Calculated properties

r2SCAN+U predicts that FeAsO4 [P-1] has an entropy of lattice vibrations at 50 K of 8.4 J/(mol K), an entropy of lattice vibrations at 100 K of 28.8 J/(mol K), an entropy of lattice vibrations at 200 K of 73.2 J/(mol K), an entropy of lattice vibrations at 298 K of 111.6 J/(mol K), an entropy of lattice vibrations at 600 K of 197.4 J/(mol K) and an entropy of lattice vibrations at 1000 K of 268.8 J/(mol K). In experiments on FeAsO4 (phase not stated), the standard entropy is 161.54 J/(mol K) (298 K). r2SCAN+U gives MgFeInO4 [Imma] an entropy of lattice vibrations at 50 K of 4.9 J/(mol K), an entropy of lattice vibrations at 100 K of 23.8 J/(mol K), an entropy of lattice vibrations at 200 K of 74.9 J/(mol K), an entropy of lattice vibrations at 298 K of 123.2 J/(mol K), an entropy of lattice vibrations at 600 K of 228.2 J/(mol K) and an entropy of lattice vibrations at 1000 K of 313.6 J/(mol K). DFT (r2SCAN) gives D0a Pt3Nb an entropy of lattice vibrations at 50 K of 17.2 J/(mol K), an entropy of lattice vibrations at 100 K of 56.4 J/(mol K), an entropy of lattice vibrations at 200 K of 115.2 J/(mol K), an entropy of lattice vibrations at 298 K of 152.8 J/(mol K), an entropy of lattice vibrations at 600 K of 221.2 J/(mol K) and an entropy of lattice vibrations at 1000 K of 271.6 J/(mol K). DFT (r2SCAN) gives CaAl2S4 (calcium thioaluminate) [Pnma] an entropy of lattice vibrations at 50 K of 10.5 J/(mol K), an entropy of lattice vibrations at 100 K of 43.4 J/(mol K), an entropy of lattice vibrations at 200 K of 115.5 J/(mol K), an entropy of lattice vibrations at 298 K of 172.2 J/(mol K), an entropy of lattice vibrations at 600 K of 284.9 J/(mol K) and an entropy of lattice vibrations at 1000 K of 372.4 J/(mol K). r2SCAN+rVV10 predicts that GaRbSbH [P3m1] has an entropy of lattice vibrations at 50 K of 25.6 J/(mol K), an entropy of lattice vibrations at 100 K of 60.0 J/(mol K), an entropy of lattice vibrations at 200 K of 106.0 J/(mol K), an entropy of lattice vibrations at 298 K of 136.4 J/(mol K), an entropy of lattice vibrations at 600 K of 195.2 J/(mol K) and an entropy of lattice vibrations at 1000 K of 242.8 J/(mol K). r2SCAN+U gives VSF3 [P2_1/c] an entropy of lattice vibrations at 50 K of 11.0 J/(mol K), an entropy of lattice vibrations at 100 K of 36.5 J/(mol K), an entropy of lattice vibrations at 200 K of 86.0 J/(mol K), an entropy of lattice vibrations at 298 K of 125.0 J/(mol K), an entropy of lattice vibrations at 600 K of 203.5 J/(mol K) and an entropy of lattice vibrations at 1000 K of 265.5 J/(mol K). r2SCAN+rVV10 predicts that rock-salt lutetium bismuthide (LuBi) has an entropy of lattice vibrations at 50 K of 18.6 J/(mol K), an entropy of lattice vibrations at 100 K of 44.2 J/(mol K), an entropy of lattice vibrations at 200 K of 76.2 J/(mol K), an entropy of lattice vibrations at 298 K of 95.6 J/(mol K), an entropy of lattice vibrations at 600 K of 130.2 J/(mol K) and an entropy of lattice vibrations at 1000 K of 155.6 J/(mol K). r2SCAN+rVV10 predicts that Sc2CF2 [P-3m1] has an entropy of lattice vibrations at 50 K of 3.0 J/(mol K), an entropy of lattice vibrations at 100 K of 16.5 J/(mol K), an entropy of lattice vibrations at 200 K of 57.0 J/(mol K), an entropy of lattice vibrations at 298 K of 93.0 J/(mol K), an entropy of lattice vibrations at 600 K of 170.0 J/(mol K) and an entropy of lattice vibrations at 1000 K of 231.5 J/(mol K). DFT (r2SCAN) gives MgSrP3O2N5 [P2_1/c] an entropy of lattice vibrations at 50 K of 10 J/(mol K), an entropy of lattice vibrations at 100 K of 37 J/(mol K), an entropy of lattice vibrations at 200 K of 103 J/(mol K), an entropy of lattice vibrations at 298 K of 166 J/(mol K), an entropy of lattice vibrations at 600 K of 319 J/(mol K) and an entropy of lattice vibrations at 1000 K of 456 J/(mol K). DFT (r2SCAN) gives MgTa2O6 (magnesium tantalate) [Pmn2_1] an entropy of lattice vibrations at 50 K of 9.9 J/(mol K), an entropy of lattice vibrations at 100 K of 38.7 J/(mol K), an entropy of lattice vibrations at 200 K of 106.2 J/(mol K), an entropy of lattice vibrations at 298 K of 166.5 J/(mol K), an entropy of lattice vibrations at 600 K of 299.7 J/(mol K) and an entropy of lattice vibrations at 1000 K of 408.6 J/(mol K). r2SCAN+rVV10 predicts that Hg2As3Br [C2/c] has an entropy of lattice vibrations at 50 K of 58.8 J/(mol K), an entropy of lattice vibrations at 100 K of 123.0 J/(mol K), an entropy of lattice vibrations at 200 K of 210.6 J/(mol K), an entropy of lattice vibrations at 298 K of 266.4 J/(mol K), an entropy of lattice vibrations at 600 K of 369.0 J/(mol K) and an entropy of lattice vibrations at 1000 K of 444.6 J/(mol K). r2SCAN+rVV10 predicts that ilmenite-type TlSbO3 [R-3] has an entropy of lattice vibrations at 50 K of 22.0 J/(mol K), an entropy of lattice vibrations at 100 K of 48.5 J/(mol K), an entropy of lattice vibrations at 200 K of 92.5 J/(mol K), an entropy of lattice vibrations at 298 K of 128.0 J/(mol K), an entropy of lattice vibrations at 600 K of 203.5 J/(mol K) and an entropy of lattice vibrations at 1000 K of 264.5 J/(mol K). DFT (r2SCAN) predicts that VSrTlO4 [P2_12_12_1] has an entropy of lattice vibrations at 50 K of 28.0 J/(mol K), an entropy of lattice vibrations at 100 K of 72.8 J/(mol K), an entropy of lattice vibrations at 200 K of 144.2 J/(mol K), an entropy of lattice vibrations at 298 K of 196.7 J/(mol K), an entropy of lattice vibrations at 600 K of 303.8 J/(mol K) and an entropy of lattice vibrations at 1000 K of 388.5 J/(mol K). DFT (r2SCAN) predicts that AlGd3O [Pm-3m] has an entropy of lattice vibrations at 50 K of 24.5 J/(mol K), an entropy of lattice vibrations at 100 K of 67.5 J/(mol K), an entropy of lattice vibrations at 200 K of 133.0 J/(mol K), an entropy of lattice vibrations at 298 K of 177.5 J/(mol K), an entropy of lattice vibrations at 600 K of 261.0 J/(mol K) and an entropy of lattice vibrations at 1000 K of 324.0 J/(mol K). DFT (r2SCAN) predicts that Ag6SbAsS6 [R3] has an entropy of lattice vibrations at 50 K of 161 J/(mol K), an entropy of lattice vibrations at 100 K of 297 J/(mol K), an entropy of lattice vibrations at 200 K of 487 J/(mol K), an entropy of lattice vibrations at 298 K of 613 J/(mol K), an entropy of lattice vibrations at 600 K of 850 J/(mol K) and an entropy of lattice vibrations at 1000 K of 1026 J/(mol K). DFT (r2SCAN) predicts that HfBaGe2O7 [C2] has an entropy of lattice vibrations at 50 K of 20 J/(mol K), an entropy of lattice vibrations at 100 K of 64 J/(mol K), an entropy of lattice vibrations at 200 K of 155 J/(mol K), an entropy of lattice vibrations at 298 K of 231 J/(mol K), an entropy of lattice vibrations at 600 K of 393 J/(mol K) and an entropy of lattice vibrations at 1000 K of 526 J/(mol K). r2SCAN+U+rVV10 gives CoO2F2 [P2/c] an entropy of lattice vibrations at 50 K of 25.0 J/(mol K), an entropy of lattice vibrations at 100 K of 59.5 J/(mol K), an entropy of lattice vibrations at 200 K of 114.5 J/(mol K), an entropy of lattice vibrations at 298 K of 154.0 J/(mol K), an entropy of lattice vibrations at 600 K of 231.5 J/(mol K) and an entropy of lattice vibrations at 1000 K of 292.0 J/(mol K). DFT (r2SCAN) predicts that WCaBa2N4 [Fddd] has an entropy of lattice vibrations at 50 K of 29.6 J/(mol K), an entropy of lattice vibrations at 100 K of 80.8 J/(mol K), an entropy of lattice vibrations at 200 K of 163.2 J/(mol K), an entropy of lattice vibrations at 298 K of 224.0 J/(mol K), an entropy of lattice vibrations at 600 K of 347.2 J/(mol K) and an entropy of lattice vibrations at 1000 K of 444.8 J/(mol K). DFT (r2SCAN) gives Sn3Sc5 [P6_3/mcm] an entropy of lattice vibrations at 50 K of 24.8 J/(mol K), an entropy of lattice vibrations at 100 K of 90.4 J/(mol K), an entropy of lattice vibrations at 200 K of 199.2 J/(mol K), an entropy of lattice vibrations at 298 K of 272.8 J/(mol K), an entropy of lattice vibrations at 600 K of 408.0 J/(mol K) and an entropy of lattice vibrations at 1000 K of 508.8 J/(mol K). DFT (r2SCAN) predicts that RhCeAs [Pnma] has an entropy of lattice vibrations at 50 K of 19.8 J/(mol K), an entropy of lattice vibrations at 100 K of 50.7 J/(mol K), an entropy of lattice vibrations at 200 K of 94.8 J/(mol K), an entropy of lattice vibrations at 298 K of 123.0 J/(mol K), an entropy of lattice vibrations at 600 K of 174.0 J/(mol K) and an entropy of lattice vibrations at 1000 K of 212.1 J/(mol K). DFT (r2SCAN) predicts that scheelite-type NaIO4 [I41/a] has an entropy of lattice vibrations at 50 K of 14.4 J/(mol K), an entropy of lattice vibrations at 100 K of 46.2 J/(mol K), an entropy of lattice vibrations at 200 K of 102.6 J/(mol K), an entropy of lattice vibrations at 298 K of 145.2 J/(mol K), an entropy of lattice vibrations at 600 K of 235.2 J/(mol K) and an entropy of lattice vibrations at 1000 K of 307.8 J/(mol K). As measured, it has a standard entropy of 163 J/(mol K) (298 K). DFT (r2SCAN) predicts that KNb3O8 (potassium triniobate) [Cmcm] has an entropy of lattice vibrations at 50 K of 19 J/(mol K), an entropy of lattice vibrations at 100 K of 68 J/(mol K), an entropy of lattice vibrations at 200 K of 169 J/(mol K), an entropy of lattice vibrations at 298 K of 253 J/(mol K), an entropy of lattice vibrations at 600 K of 431 J/(mol K) and an entropy of lattice vibrations at 1000 K of 576 J/(mol K). r2SCAN+U gives NiFe2P2O8 [P2_1/c] an entropy of lattice vibrations at 50 K of 10 J/(mol K), an entropy of lattice vibrations at 100 K of 48 J/(mol K), an entropy of lattice vibrations at 200 K of 136 J/(mol K), an entropy of lattice vibrations at 298 K of 214 J/(mol K), an entropy of lattice vibrations at 600 K of 393 J/(mol K) and an entropy of lattice vibrations at 1000 K of 545 J/(mol K). DFT (r2SCAN) predicts that V6C5 [P3112] has an entropy of lattice vibrations at 50 K of 2 J/(mol K), an entropy of lattice vibrations at 100 K of 19 J/(mol K), an entropy of lattice vibrations at 200 K of 79 J/(mol K), an entropy of lattice vibrations at 298 K of 143 J/(mol K), an entropy of lattice vibrations at 600 K of 296 J/(mol K) and an entropy of lattice vibrations at 1000 K of 427 J/(mol K).